Simulation summary

Crystal	Symmetry	Theory	Result
K2EuIO6	Fm-3m, No. 225	DFT (r2SCAN)	volume of the conventional unit cell (Z = 4) 577.2 Å³
SiZrTa2O8	P-4m2, No. 115	DFT (PBE)	unit cell volume 129.7 Å³; number of formula units Z 1; volume per atom 10.81 Å³
MnAs2	Pnnm, No. 58	DFT (PBEsol)	conventional cell volume 91.92 Å³; number of atoms in the cell 6
PbS2	P6_3mc, No. 186	r²SCAN+D3(BJ)	cell volume V (Z = 2) 145.4 Å³; volume per atom 24.24 Å³
GdIn4	P2_1/m, No. 11	DFT (PBEsol)	unit-cell volume (Z = 2) 244.7 Å³
SrHfSiO5	C2/c, No. 15	DFT (r2SCAN)	unit cell volume 427.5 Å³; number of atoms in the cell 32
RbCaCl3	I4/mcm	DFT (PBEsol)	conventional cell volume (Z = 4) 585.2 Å³
BaZn	Pm-3m, No. 221	MS1	cell volume V (Z = 1) 68.88 Å³
CdMnSe2	C2/m, No. 12	DFT (PBEsol)	unit cell volume (8 atoms) 165.9 Å³
tetragonal SiS2	-	PET-MAD-S 1.6 (machine-learned potential)	volume of the conventional unit cell 268.3 Å³; number of formula units Z 4
Tl3In2O5(OH)5	Pm	r²SCAN+rVV10	unit cell volume 426.0 Å³; number of atoms in the cell 40
VGe2	I4/mmm, No. 139	PET-OMat-S (machine-learned potential)	cell volume V (Z = 2) 89.50 Å³
ZnCdSi2As4	I-4	DFT (PBEsol)	cell volume V 361.0 Å³; number of atoms in the cell 16; volume per atom 22.56 Å³
Cu5Fe3Cr2S10	P1	hybrid DFT (HSE06)	cell volume 360.8 Å³; number of formula units Z 1
Nd2YIn3O9	P6_3cm, No. 185	r²SCAN+rVV10	unit cell volume (Z = 2) 438.3 Å³
TiZrSnS6	Cm	MACE-MPA-0+D3(BJ) (machine-learned potential)	conventional cell volume 379.0 Å³; number of formula units Z 2
In2S3	C2/m, No. 12	SCAN+rVV10	conventional cell volume 454.6 Å³; number of atoms in the cell 20
Co2Au2In3Al3	Pm, No. 6	PET-OMat-S (machine-learned potential)	unit cell volume 180.7 Å³; number of formula units Z 1
InGa2N2As	P3m1, No. 156	DFT (PBEsol)	conventional cell volume 97.21 Å³; number of formula units Z 1
YLuGe2O7	C2, No. 5	r²SCAN+D3(BJ)	unit cell volume 300.9 Å³; number of formula units Z 2
CuGa3	Immm, No. 71	DFT (r2SCAN)	cell volume V 266.4 Å³; number of formula units Z 4
ZrTaN2	P-6m2, No. 187	DFT (LDA)	cell volume V (4 atoms) 43.52 Å³
LiInW2O8	C2/c	DFT (r2SCAN)	volume of the unit cell 553.4 Å³; number of atoms in the cell 48; volume per atom 11.53 Å³
BaRa3F8	Pm-3m, No. 221	DFT (PBEsol)	cell volume V (12 atoms) 247.9 Å³
AgMnTiS4	Imma, No. 74	DFT (r2SCAN)	cell volume 548.2 Å³; number of formula units Z 4; volume per atom 19.58 Å³
Sr3Nb4O12	Im-3m, No. 229	DFT (r2SCAN)	cell volume (Z = 2) 511.9 Å³
PtS2	Pnnm, No. 58	DFT (PBEsol)	volume of the unit cell 105.8 Å³; number of atoms in the cell 6
CsV6Sn2Sb4	C2/m	r²SCAN+rVV10	volume of the unit cell 614.1 Å³; number of formula units Z 2; volume per atom 23.62 Å³
FrScTe2	P6_3/mmc, No. 194	DFT (PBEsol)	unit cell volume 281.2 Å³; number of formula units Z 2
Ta2NbSi6	C222	DFT (PBEsol)	unit cell volume (Z = 2) 258.1 Å³
KCaP	P4/nmm, No. 129	hybrid DFT (HSE06)	cell volume V 188.3 Å³; number of formula units Z 2
TmPdAl	Pnma, No. 62	DFT (r2SCAN)	unit cell volume (Z = 4) 228.7 Å³